{"formula": "Zn2SiO4", "sg": "I-42d", "case": "Zn vacancy", "xc": "HSE06", "(2+/1+) defect level below the bottom of the conduction band [eV]": 4.13}
{"formula": "ZrBaN2", "sg": "P4/nmm", "case": "O_N, Wyck. 2c, x/a = 0.25, y/b = 0.25, z/c = 0.68", "xc": "r2SCAN with HSE06 band edges", "(1+/0) defect level below the bottom of the conduction band [eV]": 0.00}
{"formula": "hexagonal perovskite Ta4Ba5O15", "case": "vanadium dopant on a Ta site, Wyck. 2c, x/a = 0, y/b = 0, z/c = 0.31", "xc": "r2SCAN with HSE06 band edges", "(3+/2+) defect level below the bottom of the conduction band [eV]": 3.78, "(2+/0) defect level above the top of the valence band [eV]": 0.88, "(2+/0) defect level below the bottom of the conduction band [eV]": 3.65, "(0/1-) defect level above the top of the valence band [eV]": 3.79, "(0/1-) defect level below the bottom of the conduction band [eV]": 0.74}
{"formula": "GaAlSb2", "sg": "P-4m2", "case": "Si on Al's site", "xc": "HSE06", "(1+/0) defect level below the bottom of the conduction band [eV]": 0.01}
{"formula": "NbAlBa2O6", "sg": "Fm-3m", "case": "V_Al", "xc": "HSE06", "remark": "further charges may be stable", "(2+/1+) defect level below the bottom of the conduction band [eV]": 3.60, "(1+/3-) defect level above the top of the valence band [eV]": 0.97, "(1+/3-) defect level below the bottom of the conduction band [eV]": 3.51}
{"formula": "wurtzite GaAs", "sg": "P63mc", "case": "V on Ga's site", "xc": "r2SCAN with HSE06 band edges", "(0/1-) defect level below the bottom of the conduction band [eV]": 0.21, "expt.": "GaAs (F-43m): defect level below the conduction band 0.14 eV (for V, V-related electron trap, V on Ga site, acceptor, DLTS)"}
{"formula": "NbRbO3", "sg": "P4mm", "case": "W_Nb", "xc": "r2SCAN with HSE06 band edges", "remark": "further charges may be stable", "(1+/0) defect level below the bottom of the conduction band [eV]": 0.01}